Calculated properties

r²SCAN+rVV10 gives Rb2TiSe2S (P-1) a bulk modulus B0 of 18 GPa.
When CuInS2 (chalcopyrite, I-42d) is measured, the bulk modulus is 71.1 GPa. DFT (r2SCAN) predicts that CuAu-ordered copper indium disulfide (P-4m2) has a bulk modulus B0 of 74 GPa.
r²SCAN+rVV10 predicts that CuC3NH4I (P-1) has a bulk modulus B0 of 19 GPa.
DFT (r2SCAN) predicts that SrLa3Al8 (P3m1) has a bulk modulus B0 of 65 GPa.